C42H22N8O2 (space group C2) was studied in r2SCAN+rVV10, where its cell volume (Z = 2) equals 1595 Å³. Within DFT-r2SCAN, Ba$_{2}$NpTiO$_{6}$ (space group Fm-3m) is found to have a volume of the unit cell of 592.8 Å³ and a number of atoms in the cell of 40. MgYAg2 (space group Fm-3m) was studied in DFT-r2SCAN, where its unit cell volume (Z = 4) equals 337.8 Å³. BaCaZr$_{2}$O$_{6}$ (space group Imm2) was studied in SevenNet-l3i5 (machine-learned potential), where its volume of the conventional unit cell equals 289.1 Å³, its number of formula units Z equals 2 and its volume per atom equals 14.46 Å³. K2Na2CuPdS4 (space group Cm) was studied in MACE-MPA-0 (machine-learned potential), where its unit cell volume equals 457.8 Å³ and its number of atoms in the cell equals 20. Within MACE-MPA-0+D3(BJ) (machine-learned potential), Ga$_{2}$Al$_{2}$GeO$_{8}$ (space group C2/m) is found to have a unit cell volume (26 atoms) of 270.3 Å³. Within PBE+D3(BJ), TaWMo$_{2}$Se$_{8}$ (space group P3m1) is found to have a conventional cell volume of 241.9 Å³ and a number of formula units Z of 1. Within DFT-r2SCAN, YNiSi$_{3}$ (space group Cmmm) is found to have a volume of the unit cell (Z = 4) of 325.0 Å³. Within r2SCAN-L, Ca$_{2}$FeO$_{3}$ (space group Immm) is found to have a conventional cell volume of 149.4 Å³ and a number of atoms in the cell of 12. Within SevenNet-l3i5 (machine-learned potential), Mg$_{2}$Zn$_{2}$SnGeO$_{8}$ (space group C2/m) is found to have a volume of the unit cell of 317.8 Å³ and a number of formula units Z of 2. Hf$_{2}$As$_{4}$O$_{13}$ (space group P2$_{1}$) was studied in DFT-r2SCAN, where its unit cell volume equals 602.7 Å³, its number of atoms in the cell equals 38 and its volume per atom equals 15.86 Å³. Within optB88-vdW, TaCuGe2 (space group P4/nmm) is found to have a unit cell volume (Z = 2) of 125.4 Å³. NbCu$_{2}$Hg$_{6}$ (space group Immm) was studied in DFT-r2SCAN, where its unit cell volume equals 349.2 Å³ and its number of atoms in the cell equals 18. Within DFT-r2SCAN, Sc$_{2}$SbS (space group P6$_{3}$/mmc) is found to have a unit cell volume (8 atoms) of 170.4 Å³. Y$_{3}$ScP$_{4}$ (space group C2/m) was studied in DFT-r2SCAN, where its volume of the unit cell equals 350.6 Å³ and its number of formula units Z equals 2. Within DFT-PBE, LaSBr (space group P4/nmm) is found to have a unit-cell volume (Z = 2) of 174.1 Å³.